Simulation summary

At the r2SCAN level, Nb4GaGe [P4/mcc, tetragonal] shows an imaginary dielectric function ε_2 (interband only) at 0.5 eV of 52, an imaginary dielectric function ε_2 (interband only) at 0.75 eV of 46, an imaginary dielectric function ε_2 (interband only) at 1 eV of 34, an imaginary dielectric function ε_2 (interband only) at 1.25 eV of 33, an imaginary dielectric function ε_2 (interband only) at 1.5 eV of 31 and an imaginary dielectric function ε_2 (interband only) at 2 eV of 24.
At the r2SCAN level, MgInSc2Ni [Cmcm, orthorhombic] shows a density of 4.845 g/cm³, an average nearest-neighbour interatomic distance of 2.805 Å, a unit-cell parameter a of 4.518 Å, a cell length b of 19.41 Å, a c-axis lattice parameter of 4.499 Å and an average bond length from Mg to its 12 closest atoms of 3.164 Å.
According to r2SCAN+rVV10, C10H24CuN4O14 [P-1] has an on-site magnetic moment m_Cu of 0.71 μ_B.
According to r2SCAN, RbH2Cl3 [C2/c, monoclinic] has a phonon cutoff frequency of 2055 1/cm, a highest LO phonon frequency at Γ of 2055 1/cm, a first moment of the normalized phonon density of states of 418 1/cm, a Debye temperature from the mean lattice vibrational frequency of 802 K, a maximum phonon gap width Δω_max of 957 1/cm and a ZPE of 77.7 meV per atom.